{"compound": "YNb3O6", "space_group": "R32, no. 155", "method": "HSE06 hybrid DFT", "calculated band-gap energy [eV]": 2.1}
{"compound": "(111)-oriented beta-cobalt monoaluminide surface", "system": "top layer a half-occupied layer of Co, then Al", "method": "r2SCAN meta-GGA", "outward displacement of the outermost Co atoms relative to the slab centre [Å]": -0.25}